According to r2SCAN, K2NpO4(O2) (space group C2/m) has a net spin moment μS from a spin-orbit calculation of 1.00 μB per formula unit. According to r2SCAN, Ba4SrIr (space group C2/c) has a net spin moment μS from a spin-orbit calculation of 0.56 μB per formula unit.